Computed values

Compound	Symmetry	Case	observed	Method	Remark	Result
K0.5Na0.5Ta0.5Nb0.5O3–K0.5Ag0.5TaO3 heterointerface, (001) orientation, at the in-plane lattice constant of SrTiO3	-	-	-	a dielectric-dependent hybrid+SOC	this method failed a lab check: barrier for electrons	CBO (K0.5Ag0.5TaO3 relative to K0.5Na0.5Ta0.5Nb0.5O3) 0.309 eV
yttrium scandium vanadium oxide YScV2O8	I-4	-	-	LDA+U	-	ΔH_mix relative to ScVO4 (I41/a) and YVO4 (I41/a) 12.61 meV/atom
sodium gallium fluoride Na6GaF12	R-3	-	-	r2SCAN	-	in-plane (ab) hole effective mass 23 mₑ; hole effective mass along the c axis 41 mₑ
intermetallic La2Pt4Zn3Sn	P-4m2	-	-	r2SCAN	-	D(EF) with spin-orbit interaction 0.54 per eV per atom
thallium copper scandium chloride TlCuScCl6	C2	-	-	r2SCAN+rVV10	-	total magnetic moment per atom 0.0 μB/atom
RhSi3As2	P1	-	-	r2SCAN	-	ratio of bulk to shear moduli (K/G) 1.51; vl 6.43 km/s; transverse wave speed cT 3.81 km/s; mean sound speed 4.22 km/s; T_Debye 480 K; minimum lattice thermal conductivity 1.1 W/(m·K)
intermetallic Hf3Ru2Ni	P4/mmm	-	-	PET-OMat-S (machine-learned potential)	-	C44 64.46 GPa; VRH Poisson's ratio 0.323; isotropic aggregate VP 4.521 km/s; speed of sound (shear waves, polycrystal) 2.310 km/s; elastic Debye temperature θD 301.3 K
intermetallic TiNbMo4	Cmmm	-	-	r2SCAN	-	electron occupation of the 3d subshell per titanium atom 2.8; occupied Ti 3d band centre relative to EF -1.62 eV; electron occupation of the 4d subshell per niobium atom 4.2; occupied Nb 4d band centre relative to EF -2.21 eV; electron occupation of the 4d subshell per molybdenum atom 5.2; occupied Mo 4d band centre relative to EF -2.24 eV
TiIr3Ga2	P4/mmm	-	-	r2SCAN	-	Ti 3d PDOS at EF (states/eV/Ti atom) 0.77; Ir 5d PDOS at EF (states/eV/Ir atom) 0.23; Ga 4s PDOS at EF (states/eV/Ga atom) 0.017; Ga 4p PDOS at EF (states/eV/Ga atom) 0.076
intermetallic Ba2Zn4GaAl3	P-4m2	-	-	r2SCAN	-	avg. Bader vol. (Ba) 26.4 Å3; avg. Bader vol. (Zn) 22.9 Å3; avg. Bader vol. (Ga) 22.5 Å3; avg. Bader vol. (Al) 19.1 Å3
hexagonal La2O3	-	-	electronic permittivity 4 (from refractive index squared), refractive index 2.03 (at 589 nm, only one index listed)	HSE06	-	ion-clamped dielectric constant 4.16; optical index n 2.04; birefringence 0.027; R (below Eg) 0.117; optical polarizability 10.1 Å³ per formula unit
intermetallic TaNi3Zn2	P4/mmm	-	-	r2SCAN	-	CIE 1976 lightness 79; CIELAB a* 5; b* coordinate in CIELAB colour space 7; CIELAB chroma C* 9
Zr4PdCu3	Cm	-	-	r2SCAN	-	interband contribution to ε2 at 0.5 eV 101; interband contribution to ε2 at 0.75 eV 62; interband contribution to ε2 at 1 eV 49; interband contribution to ε2 at 1.25 eV 41; interband contribution to ε2 at 1.5 eV 31; interband contribution to ε2 at 2 eV 19
orthorhombic Sr3P4(110)/tetragonal Ag2ZnSnS4(110) interface	-	-	-	r2SCAN+rVV10 with HSE06 band edges	-	VBO (Sr3P4 relative to Ag2ZnSnS4) 0.61 eV; CBO (Sr3P4 relative to Ag2ZnSnS4) 0.79 eV
lithium ruthenium fluoride LiRuF6	R-3	start: r²SCAN	-	DFT (r2SCAN)	-	starting DFT (r2SCAN) gap for G0W0 1.99 eV
Cr3TeI6Br	P3m1	-	-	HSE06	-	calculated band gap 1.4 eV
strontium manganese palladium oxide Sr4MnPdO8	Cmmm	-	-	HSE06	-	calculated minimum vertical gap between the valence and conduction bands 0.48 eV
NaSrHfSbO6	F-43m	-	-	an optimally tuned hybrid (PBE-based)	-	tuned short-range exact-exchange admixture 27.4 %; second central moment of the Wannier function used in the tuning procedure 0.95 Å²
CaAgGeSi2	I4mm	-	-	PBEsol	-	DOS near EF (about ±0.2 eV) 0.225 states/eV per atom; ħω_p (directional average) 5.533 eV; intraband plasma frequency ωp (E ∥ ab) 6.538 eV; ħω_p,c 2.523 eV; direction-averaged ρλ 16.94 10⁻¹⁶ Ω m²; ab-plane ρ × λ 12.51 10⁻¹⁶ Ω m²
trigonal La2O3(0001)/trigonal CaZn2P2(0001) interface	-	-	-	r2SCAN+rVV10 with HSE06 band edges	-	VBO (La2O3 relative to CaZn2P2) -3.07 eV; CBO (La2O3 relative to CaZn2P2) 0.71 eV
titanium vanadium ruthenium nitride Ti2VRuN4	P-6m2	-	-	MS-PBEl	-	atomic volume 10 Å³ per atom
intermetallic La5Al2Sn5	C2/m	-	-	r2SCAN	-	ratio of absorption cross-section to particle volume for a small sphere suspended in water at wavelengths of 400 to 700 nm 16 μm²/μm³; ratio of absorption cross-section to particle volume for a small sphere suspended in water at wavelengths of 700 to 1350 nm 5.3 μm²/μm³
Mg3AuZn8	R3m	-	-	r2SCAN	-	formation energy -0.2 eV/atom
La2Ni4AsP3	P-4m2	-	-	r2SCAN	-	bulk modulus 136 GPa